Calculated properties

Crystal & Symmetry & Theory & Result \\
\hline
monoclinic NaAs & P2$_{1}$/c, No. 14 & r²SCAN & cell volume V 374.7 Å³; number of formula units Z 8 \\
CsNiO2 & C2/m & r²SCAN & cell volume V (16 atoms) 349.1 Å³ \\
CaPd2Au4 & I4/mmm & HISS+SOC & cell volume V (Z = 2) 259.7 Å³ \\
monoclinic AlGaBSbP$_{2}$ & C2, No. 5 & DFT-LDA & cell volume V (24 atoms) 455.1 Å³ \\